Simulation summary

YMgAl2 (P4/mmm) was studied in r2SCAN, where its volume-specific absorption cross-section σ_abs/V of a small sphere in H₂O (400–700 nm) equals 13 μm²/μm³ and its volume-specific absorption cross-section σ_abs/V of a small sphere in H₂O (700–1350 nm) equals 5.6 μm²/μm³.
Zr4AgGa (I422) (-2.4% uniaxial strain along [100], other dimensions held) was studied in PBEsol (remark: without LO-TO splitting), where its highest optical phonon frequency at Γ equals 274 1/cm.
Within r2SCAN, Ni4CBi2 (I4/mmm) is found to have a partial DOS of Ni 3d states at EF per eV and Ni atom of 0.46, a partial DOS of C 2p states at EF per eV and C atom of 0.30, a partial DOS of Bi 6s states at EF per eV and Bi atom of 0.059 and a partial DOS of Bi 6p states at EF per eV and Bi atom of 0.34.
trigonal MgO₂H₂(0001) on a GaSe(0001) [P6₃/mmc] substrate was studied in r2SCAN+rVV10, where its work of separation (WoS) equals 0.217 J m-2, its shortest interfacial contact distance equals 2.50 angstrom and its interfacial dipole equals -0.104 eV.
Within HSE06+SOC, stannite Cu₂ZnSnS₄ is found to have an undoped Seebeck coefficient at 600 K of -559 uV/K and an undoped Seebeck coefficient at 900 K of -335 uV/K.
UPdAs2 (P4/nmm) was studied in HSE06, where its computed energy gap equals 0.00 eV.
Within r2SCAN, Bi1 Mn2 Ni9 (No. 123) is found to have a manganese electric field gradient (Vzz) of 0.04 ×10²¹ V/m², a bismuth electric field gradient (Vzz) of 15.2 ×10²¹ V/m², a ηQ(Bi) of 0.00, a magnitude of CQ(Bi) of 155 MHz and a frequency of the uppermost Bi NQR line of 25.8 MHz.
amorphous Sc0.7Ga0.3O1.5 on 4H-SiC was studied in r2SCAN with hybrid band edges (remark: a learned potential made the glass), where its valence band offset ΔEv (positive if lower in the insulator) equals 2.11 eV.
Within r2SCAN, Au1 Pd1 Pt3 (No. 12) is found to have an average Bader volume of Pd of 14.2 Å³, an average Bader volume of Pt of 16.1 Å³ and an average Bader volume of Au of 16.2 Å³.
Within r2SCAN, MgCo4Zn8 (I4/mmm) is found to have a plasma frequency ωp of 4.97 eV, a square root of the mean-square Fermi velocity of 6.59 ×10⁵ m/s, a bulk resistivity × electron mean free path of 14.9 ×10⁻¹⁶ Ω m², a lowest plasma frequency ωp of 3.90 eV, a ħω_p (max) of 5.43 eV and a figure of merit ρλ along the optimal transport axis of 12.6 ×10⁻¹⁶ Ω m².
Within r2SCAN+U shifted to the HSE06 gap, F5 Fe1 Zn1 (No. 2) is found to have a photon energy at which the direct absorption coefficient reaches 1 μm⁻¹ of 4.70 eV, a computed E_onset − Eg of 0.10 eV, a photon energy at which the direct absorption coefficient reaches 10 μm⁻¹ of 5.91 eV, a direct absorption coefficient at 589 nm of 0.00 per μm and an ideal solar conversion efficiency of a 0.5 micron thick PV cell without phonon-assisted absorption of 0.0 %.
Fe2Ga2S5 (P-3m1) was studied in r2SCAN+rVV10, where its d ln M/d ln V equals 0.12 and its hydrostatic bulk modulus equals 44.5 GPa.